Computed values

formula & symmetry & system & theory & result \\
\hline
Sn2CdSrP4 & I-4 & - & r²SCAN & lowest zone-centre optic mode frequency (negative when imaginary) 54.49 cm^-1 \\
Ag2BaAs2 & I4/mmm & - & GGA-PBEsol & crystallographic density D_x 7.41 g/cm3; E_hull (compound itself excluded from the hull) -11 meV per atom; density of states at the Fermi energy 0.43 per eV per atom \\
Ba3GeN & C2/m & - & r2SCAN+rVV10 & nearest-neighbour spacing d(Ge–Ge) 2.56 Å; d_NN(Ba–N) 2.64 Å \\
Al2Cs2As2O7 & Imm2 & - & r²SCAN & electron DOS mass m_de 1.6 m_0; CB effective density of states at 300 K 5.2e+19 cm^-3; CB1–CB2 separation 0.99 eV; valence-band hole effective mass 4.7 m_0; valence-band density-of-states effective mass 9.6 m_0; hole effective density of states (Nv) at 300 K 7.5e+20 cm^-3 \\
In(101) on TiSi(001) (FeB structure) & - & - & r2SCAN+rVV10 & ideal work of separation (W_sep) 1.66 J m-2; metal–substrate work of adhesion W_a (not exceeding 2σ_metal) 1.03 J m-2; contact angle 0 degrees; interface spacing 2.05 Å \\
AlZn5Ni6 & P2/m & - & r²SCAN & d_NN(Ni–Al) 2.47 Å; d_NN(Ni–Zn) 2.47 Å \\
Sr4SbNTe & Cmcm & - & r2SCAN+rVV10 shifted to the HSE06 gap & index of refraction along a at a wavelength of 589 nm 3.04; index of refraction along b at a wavelength of 589 nm 2.87; refractive index for 589 nm light polarised parallel to the c-axis 3.09 \\
Hg2Ge2AsP3 & C2 & O on As's site, in the growth that favours it most & r2SCAN with HSE06 band edges & energy of formation for net charge +1 with the electron chemical potential at the VBM 1.35 eV; energy of formation for net charge 0 with the electron chemical potential at the VBM 1.83 eV; energy of formation for net charge -1 with the electron chemical potential at the VBM 2.87 eV \\